Simulation summary

SevenNet-l3i5 (machine-learned potential) gives Zn2PbGeO6 in R3, #146 a unit-cell volume (hexagonal axes) of 344.1 Å³ and a number of formula units Z of 3. PET-MAD-S 1.6 (machine-learned potential) gives TaNbAsP in Imm2 a cell volume of 133.2 Å³ and a number of formula units Z of 2. DFT-LDA predicts that AlTaO4 in Cmmm has a unit cell volume (12 atoms) of 121.3 Å³ and a volume per atom of 10.11 Å³. r2SCAN meta-GGA gives Nd3CuSi3 in Imm2 a unit cell volume (Z = 2) of 316.5 Å³.